Calculated properties

WH2 (Fm-3m, No. 225) | linear response in r²SCAN | EPC constant λ 1.29